Compound & Space group & Method & Calculated VBM–CBM gap [eV] \\
\hline
monoclinic Al2 Co1 F9 & No. 12 & HSE06 & 4.0 \\